DFT results

Fe5Al4Si (iron aluminum silicide) [C2/m], gap: HSE06, wavelength: 365, period: 100, width: 30, height: 150 | r2SCAN, with independent particles | Re(ñ) of the film at 365 nm: 2.55 | imaginary part of the film's refractive index at 365 nm: 1.94
SrN2 (strontium nitride) [I4/mmm], gap: HSE06, wavelength: 365, period: 100, width: 30, height: 150 | r2SCAN, with independent particles | Re(ñ) of the film at 365 nm: 0.46 | imaginary part of the film's refractive index at 365 nm: 0.46